Simulation summary

| Crystal | Symmetry | Functional | Result |
|---|---|---|---|
| Mg2RhIn5 | Cmcm | r²SCAN | average net Bader charge per Mg atom 1.52 e; average net Bader charge per Rh atom -1.89 e; average net Bader charge per In atom -0.23 e |
| cubic ZnIn5S8 | F-43m | r²SCAN | average net Bader charge per Zn atom 0.98 e; average net Bader charge per In atom 1.37 e; average net Bader charge per S atom -0.98 e |
| monoclinic CaZn2Sn2 | P2_1/m | r²SCAN | average net Bader charge per Ca atom 1.43 e; average net Bader charge per Zn atom -0.15 e; average net Bader charge per Sn atom -0.56 e |
| monoclinic Mg3Ga2Br8 | C2/m | r2SCAN+rVV10 | average net Bader charge per Mg atom 1.71 e; average net Bader charge per Ga atom 0.71 e; average net Bader charge per Br atom -0.82 e |
| TlTiO(PO4) | Pna21 | r²SCAN | average net Bader charge per Tl atom 0.85 e; average net Bader charge per Ti atom 2.39 e; average net Bader charge per P atom 3.88 e; average net Bader charge per O atom -1.42 e |
| trigonal SrCaZn2Ga2 | P-3m1 | r²SCAN | average net Bader charge per Sr atom 1.37 e; average net Bader charge per Ca atom 1.32 e; average net Bader charge per Zn atom -0.52 e; average net Bader charge per Ga atom -0.82 e |
| orthorhombic NdCoAl4 | Pmma | r²SCAN | average net Bader charge per Nd atom 1.26 e; average net Bader charge per Co atom -4.27 e; average net Bader charge per Al atom 0.75 e |
| tetragonal ScSn | I4_1/amd | r²SCAN | average net Bader charge per Sc atom 1.39 e; average net Bader charge per Sn atom -1.39 e |